Computed values

Within r2SCAN+U+rVV10, Cs2TlMoBr6 in Fm-3m is found to have an electron occupation of the 5p subshell per cesium atom of 6.0, a cesium 5p band centre (filled states only, valence band top at zero) of -7.25 eV, an electron occupation of the 6s subshell per thallium atom of 1.9, a thallium 6s band centre (filled states only, valence band top at zero) of -3.35 eV, an electron occupation of the 6p subshell per thallium atom of 1.0 and an electron occupation of the 4d subshell per molybdenum atom of 4.6.
the Sr5In3(1 0 1) surface in I4/mcm (terminated by a half-occupied layer of Sr over Sr and In) was studied in DFT (r2SCAN), where its change in distance of the outermost Sr atoms from the slab midplane on relaxation equals -0.26 Å.